Calculated properties

| Crystal | Space group | Case | Method | Remark | Electronic heat capacity coefficient γ [mJ/(mol K²)] |
|---|---|---|---|---|---|
| AgTiZr | No. 107 | - | PBEsol+DMFT | - | 4.344 |
| NbTaSi3C5 | No. 156 | under 3 GPa pressure | PBEsol+DMFT | - | 10.40 |
| PrVO3 | Pm-3m | - | PBEsol+DMFT | - | 22.850 |
| ZnTiZr | No. 107 | - | PBEsol+DMFT | - | 9.222 |
| L12 TiPt3 | Pm-3m | -1% uniaxial strain along [001] | PBEsol+DMFT | - | 3.044 |
| Fe4Ni | R-3m | - | PBEsol+DMFT | - | 102.75 |
| Al2Co2AuFeTi2 | No. 115 | - | PBEsol+DMFT | - | 22.448 |
| NbHf4C5 | No. 87 | - | PBEsol+DMFT | - | 4.87 |
| LaRhAsO | P4/nmm | (100) surface, 4.1 Å film | PBEsol+DMFT | - | 16.912 |
| RuYSi | No. 129 | - | PBEsol+DMFT | - | 4.602 |
| cobalt diselenide (100) surface (CoSe2) | No. 12 | 8.8 Å thick | PBEsol+DMFT | - | 10.995 |
| Ti2CoCu | P4mm | (110) surface, 4.3 Å film | PBEsol+DMFT | - | 13.816 |
| Sn4Co | No. 125 | biaxial ε∥ = +0.5%, (001) plane | PBEsol+DMFT | - | 5.645 |
| VMoS4 | No. 8 | 2D form, layer count 1 | PBEsol+DMFT | - | 7.830 |
| VWB2 | Amm2 | - | PBEsol+DMFT | - | 5.088 |
| ZrTaCr2C4 | No. 10 | - | PBEsol+DMFT | not the ground state | 50.112 |
| Ir2Nb | No. 139 | - | PBEsol+DMFT | - | 9.804 |
| Ru2O5 | No. 12 | - | PBEsol+DMFT | - | 5.460 |
| Fe2MnScC | No. 123 | - | PBEsol+DMFT | - | 53.30 |
| Co2TiGe | No. 139 | - | PBEsol+DMFT | - | 24.696 |
| Zn2NiSc3 | No. 123 | - | PBEsol+DMFT | - | 10.848 |
| VInSe2 | No. 187 | - | PBEsol+DMFT | - | 5.708 |
| ZrNb2C3 | Immm | - | PBEsol+DMFT | - | 4.764 |
| Cu4Co3Ti3 | No. 156 | - | PBEsol+DMFT | - | 77.19 |